Computed values

* rock-salt MnN (space group Fm-3m), dilute O solute on N's site: r²SCAN (remark: with a chemical potential of -0.6 eV for the replaced atom) heat of solution with respect to the pure elemental solute -2.96 eV
* ZrCuGe2 (space group P4/nmm, No. 129), dilute Ga impurity: r²SCAN (remark: it replaces Cu; with a chemical potential of -0.12 eV for the replaced atom) heat of solution with respect to the pure elemental solute -0.27 eV
* bcc Nb, dilute Si impurity: r²SCAN (remark: it replaces Nb) heat of solution with respect to the pure elemental solute -1.11 eV, solution energy E_sol at solute saturation 0.85 eV, volume change of the host lattice -5.5 Å³ per solute atom, strongest impurity–vacancy binding energy (vacancy on a neighbouring site) 0.53 eV
* Ru7IrO16 (space group Immm, No. 71), dilute Al impurity: r²SCAN (remark: it replaces Ru; with a chemical potential of -1.38 eV for the replaced atom) heat of solution with respect to the pure elemental solute -6.03 eV
* tetragonal YC2 (space group I4/mmm), dilute O solute on C's site: r²SCAN (remark: with a chemical potential of 0.0 eV for the replaced atom) heat of solution with respect to the pure elemental solute -2.39 eV
* orthorhombic Mo2C, dilute O atom occupying a C lattice site (O(C)): r²SCAN (remark: with a chemical potential of -0.4 eV for the replaced atom) heat of solution with respect to the pure elemental solute -1.27 eV
* A15 Mo3Al (space group Pm-3n), dilute Mn solute: r²SCAN (remark: it replaces Al; with a chemical potential of -1.03 eV for the replaced atom) heat of solution with respect to the pure elemental solute 0.33 eV
* L21 Co2FeAl, dilute Zn impurity: r²SCAN (remark: it replaces Al; with a chemical potential of -1.12 eV for the replaced atom) heat of solution with respect to the pure elemental solute 0.32 eV
* ScMnSi2 (space group Pbam, No. 55), dilute As impurity: r²SCAN (remark: it replaces Si; with a chemical potential of -0.14 eV for the replaced atom) heat of solution with respect to the pure elemental solute -0.66 eV
* epsilon-Ag3Sn, dilute Ru impurity: r²SCAN (remark: it replaces Ag; with a chemical potential of 0.0 eV for the replaced atom) heat of solution with respect to the pure elemental solute 0.86 eV
* rock-salt HfN (space group Fm-3m, No. 225), dilute Ti atom occupying a Hf lattice site (Ti(Hf)): r²SCAN (remark: with a chemical potential of -1.16 eV for the replaced atom) heat of solution with respect to the pure elemental solute -1.20 eV
* ScMnGe (space group P-62m, No. 189), dilute S impurity: r²SCAN (remark: it replaces Ge; with a chemical potential of -1.44 eV for the replaced atom) heat of solution with respect to the pure elemental solute -2.24 eV